Computed values

## Cs2Li2TiO4 (P-1)
r2SCAN results
frequency of the highest phonon mode: 799 cm⁻¹
highest Γ-point LO phonon wavenumber: 799 cm⁻¹
⟨ωph⟩: 313 cm⁻¹
Debye temperature from the first moment of the phonon density of states: 601 K
largest phonon DOS gap: 68 cm⁻¹
zero-point energy: 58.3 meV atom⁻¹

## Ba₃SeF₃ (R-3)
r2SCAN+rVV10 results
bulk modulus: 41 GPa

## LiTaSiO₅ (P2₁/c)
r2SCAN results
shear modulus of elasticity: 66.5 GPa
elastic modulus: 171 GPa
Poisson's coefficient ν: 0.29
D_calc: 5.15 g cm⁻³
bulk modulus under hydrostatic loading: 132 GPa
universal anisotropy: 1.2

## Li₄Pu₃SbS₈ (R-3m)
r2SCAN results
energy above hull (E_hull): 22 meV atom⁻¹
cohesive energy: 4.26 eV atom⁻¹
D_calc: 5.55 g cm⁻³
ΔHf (incl. SOC): -1.601 eV atom⁻¹

## Nb12GaSn3 (Pmmm)
r2SCAN results
elastic stiffness constant C44: 30.7 GPa
elastic stiffness constant C55: 28.2 GPa
elastic stiffness constant C66: 30.5 GPa

## Ni₄PdCu₃ intermetallic (P2/c)
r2SCAN results
intraband plasma frequency: 5.28 eV
rms Fermi velocity ⟨v_F²⟩^(1/2): 3.78 ×10⁵ m/s
resistivity–mean free path product (ρλ): 10.3 ×10⁻¹⁶ Ω m²
minimum plasma frequency: 5.24 eV
maximum plasma energy ħω_p: 5.31 eV
best-axis ρλ: 9.86 ×10⁻¹⁶ Ω m²

## SrSbTeO₆ (P-31c)
HSE06 results
theoretical direct band gap: 1.16 eV
bandgap calculated with spin–orbit coupling (SOC): 0.90 eV

## C₆H₂CdN₂O₄ (P2₁/c)
r2SCAN+rVV10 shifted to the HSE06 gap results
principal refractive index at 589 nm (axis inclined 45° to c): 1.65
RI at 589 nm (along b): 1.96
n (λ = 589 nm, E at 22° to a): 1.98

## largely disordered AlIr on top of a-HfO₂, with 7 O/nm² at the interface
r2SCAN results
remark: a learned potential made the glass
Φm of the separated electrode: 5.546 eV

## chalcopyrite CdSnAs₂
r2SCAN+rVV10 results
volume per atom: 28.0 Å3/atom

## Ta₃Rh intermetallic (Pm-3n)
r2SCAN results
formation enthalpy: -0.36 eV atom⁻¹

## Mn2GeTe4 (Pnma)
r2SCAN+rVV10 results
number of electrons in occupied 3d states per Mn atom: 5.4
centre of gravity of the occupied Mn 3d states with respect to the Fermi energy: -3.55 eV
number of electrons in occupied 4s states per Ge atom: 1.5
centre of gravity of the occupied Ge 4s states with respect to the Fermi energy: -9.82 eV
number of electrons in occupied 4p states per Ge atom: 2.4
number of electrons in occupied 5s states per Te atom: 1.8

## CaLaMnNbO₆ (Pc)
r2SCAN+U results
antiferromagnetic transition temperature: 9.7 K
mean-field ordering temperature: 16 K
Curie–Weiss θ: -38 K

## alpha-CaSiN₂, Ni-on-Ca substitution, multiplicity 8, Wyckoff letter c, fractional position 0.24, 0.51, 0.57
r2SCAN with HSE06 band edges results
remark: further charges may be stable
unpaired-spin count for q = 0: 2
unpaired-spin count for q = -1: 1
unpaired-spin count for q = -2: 0.00
unpaired-spin count for q = -4: 0.00

## LiFe(AsO₄)(CO₃) (P1)
r2SCAN+U results
electron band mass: 41.00 m_e

## Sn₂Pb₃Se₂Te₃ (R3m)
LDA results
theoretical minimum vertical band gap: 0.283 eV